cubic MgHf3N4 in Pm-3m / r²SCAN / E_hull: 0.0 meV/atom / cohesive energy Ec: 6.82 eV/atom / electronic DOS g(EF): 0.14 per eV per atom / Sommerfeld parameter γ from the bare DOS at EF: 2.64 mJ/(mol K²) / density ρ: 11.33 g/cm³ / formation energy E_f calculated with spin–orbit coupling (SOC): -1.822 eV/atom